Compound; Symmetry; Functional; Result
RaAu₂(SO₄)₄; C2/m; DFT-r2SCAN; "energy above hull 0.0 meV/atom; cohesive energy 4.21 eV/atom; density 4.23 g/cm³; formation energy with spin-orbit coupling -1.365 eV/atom"
Au₃PoO₆; C2/m; DFT-r2SCAN; "energy above hull 52 meV/atom; cohesive energy 3.32 eV/atom; density 10 g/cm³; formation energy with spin-orbit coupling -0.331 eV/atom"
Tl₂U₃WO₁₂; P1̄; r2SCAN+U; "energy above hull 49 meV/atom; density 7.35 g/cm³"
C15H11ClO; P-1; r2SCAN+rVV10; "energy above hull 209 meV/atom; cohesive energy 5.25 eV/atom; density 1.46 g/cm³"
RbTl2InBr4; P2/m; r2SCAN+rVV10; "energy above hull 45 meV/atom; cohesive energy 2.88 eV/atom; density 5.24 g/cm³; formation energy with spin-orbit coupling -1.073 eV/atom"
K₂USnO₆; Fm3̄m; DFT-r2SCAN; "energy above hull 0.0 meV/atom; cohesive energy 5.31 eV/atom; density 6.16 g/cm³; formation energy with spin-orbit coupling -2.583 eV/atom"
CuGaAlO4; P4122; DFT-r2SCAN; "energy above hull 30 meV/atom; cohesive energy 5.22 eV/atom; density 5.45 g/cm³"
Li₃La₂CeS₆; C2/m; DFT-r2SCAN; "energy above hull 56 meV/atom; cohesive energy 4.93 eV/atom; density 3.79 g/cm³"